Computed values

Substitutional antimony on the selenium site (site 2 of 2) in Cu2LuLaO2Se2 (No. 99) (1 in 8) was studied in r2SCAN+D3(BJ), where its substitution energy equals 2.11 eV.
Within PET-MAD-S 1.6 (machine-learned potential), Cu substituting for Ag in SrAu2Ag2 (I4/mmm) (1 in 10) is found to have a substitution energy of 0.39 eV.